First-principles data

Formula & Symmetry & Functional & Remark & Result \\
\hline
monoclinic Ag3 Bi1 Se4 & #7 & DFT (PBEsol) & - & unit cell volume (Z = 2) 434.0 Å³; volume per atom 27.13 Å³ \\
NbWTe4 & P-6m2 & rev-vdW-DF2 & - & volume of the conventional unit cell (Z = 1) 157.5 Å³ \\
Hf2ZrNbO8 & P-42m & DFT (r2SCAN) & - & unit cell volume (12 atoms) 131.4 Å³ \\
tetragonal Si1 Te1 Zr1 & #139 & r2SCAN+rVV10 & - & cell volume V 275.0 Å³; number of atoms in the cell 12; volume per atom 22.92 Å³ \\
GaAlSe3 & Cmc21 & PET-OMat-S+D3(BJ) (machine-learned potential) & - & unit cell volume (Z = 4) 452.8 Å³ \\
triclinic Ge1 Mg1 S1 Se3 Zn1 & #1 & DFT (PBEsol) & - & volume of the conventional unit cell 164.9 Å³; number of atoms in the cell 7; volume per atom 23.55 Å³ \\
CaYF5 & C2/c & DFT (r2SCAN) & - & unit cell volume (28 atoms) 353.6 Å³ \\
Cs2Sn2Br3Cl2I & Amm2 & SevenNet-l3i5 (machine-learned potential) & doubtful & unit-cell volume 802.9 Å³; number of formula units Z 2 \\
monoclinic ordered Mg₀.₂₅Zn₀.₇₅S & #6 & PBEsol+U & - & conventional cell volume 157.4 Å³; number of atoms in the cell 8 \\
monoclinic I5 K1 Zn2 & #5 & hybrid DFT (HSE06) & - & volume of the conventional unit cell (16 atoms) 698.2 Å³ \\
monoclinic C₅H₃ClCuN₂O₂ & #7 & r2SCAN+rVV10 & - & unit-cell volume 655.2 Å³; number of formula units Z 4 \\
CdAs2 & I4122 & DFT (PBEsol) & - & volume of the conventional unit cell (Z = 4) 296.0 Å³ \\
hexagonal ordered Ge₀.₂₅Si₀.₇₅ & #187 & PET-MAD-S 1.6 (machine-learned potential) & - & unit cell volume 166.2 Å³; number of atoms in the cell 8 \\
monoclinic Cd1 Hg3 Pb2 Se2 Te4 & #8 & PET-MAD-S 1.6 (machine-learned potential) & - & unit cell volume (24 atoms) 814.7 Å³; volume per atom 33.95 Å³ \\
cubic Ga1 Mg1 Sc2 & #225 & BLYP & - & cell volume V 335.0 Å³; number of atoms in the cell 16 \\
L10 MnPt & - & DFT (PBEsol) & - & unit cell volume (2 atoms) 27.79 Å³; volume per atom 13.90 Å³ \\
hexagonal Ba1 Ir1 Te1 & #187 & DFT (PBEsol) & - & unit cell volume 83.29 Å³; number of atoms in the cell 3 \\
orthorhombic N5 Ti1 V1 Zr3 & #44 & MACE-MPA-0 (machine-learned potential) & not the ground state & volume of the conventional unit cell (Z = 2) 224.1 Å³ \\
tetragonal ordered Hf₀.₁₂₅Zr₀.₈₇₅N & #139 & DFT (PBE) & - & conventional cell volume (32 atoms) 386.2 Å³; volume per atom 12.07 Å³ \\
rhombohedral Sc2 Se1 Te1 & #166 & DFT (r2SCAN) & - & volume of the unit cell (hexagonal axes) 274.2 Å³; number of formula units Z 3 \\
tetragonal Ga1 V1 & #123 & DFT (r2SCAN) & - & unit cell volume 28.72 Å³; number of atoms in the cell 2 \\
hexagonal Ca1 Cu1 O1 S1 & #186 & TM & - & volume of the conventional unit cell (Z = 2) 130.0 Å³ \\
orthorhombic La1 Na1 O6 Zr2 & #38 & MACE-MPA-0 (machine-learned potential) & - & volume of the unit cell 292.0 Å³; number of formula units Z 2 \\
hexagonal La1 Sb1 & #194 & DFT (r2SCAN) & - & volume of the conventional unit cell (Z = 2) 145.8 Å³ \\
rhombohedral Bi1 Li1 O3 & #148 & SevenNet-0+D3(BJ) (machine-learned potential) & - & volume of the unit cell (hexagonal axes, 30 atoms) 374.5 Å³ \\
trigonal Al1 Ga2 In5 N8 & #156 & DFT (r2SCAN) & - & volume of the unit cell 222.5 Å³; number of formula units Z 1 \\
Mg2SeTe & P-6m2 & PET-OMAD-S (machine-learned potential) & - & unit-cell volume (4 atoms) 92.05 Å³; volume per atom 23.01 Å³ \\
trigonal Al2 Ga1 P3 & #156 & WC & - & unit cell volume (6 atoms) 123.2 Å³; volume per atom 20.53 Å³ \\
trigonal Al2 Ga1 N3 & #156 & CHGNet 0.3.0 (machine-learned potential) & - & unit cell volume 65.89 Å³; number of atoms in the cell 6 \\
tetragonal Au2 Si2 Y1 & #139 & BEEF-vdW & - & unit-cell volume (10 atoms) 188.1 Å³; volume per atom 18.81 Å³ \\
Ti4NbCo & P4/mmm & HSEsol & doubtful & cell volume V (6 atoms) 94.19 Å³ \\
orthorhombic Si1 V1 & #65 & DFT (PBE) & - & volume of the unit cell (Z = 2) 52.33 Å³ \\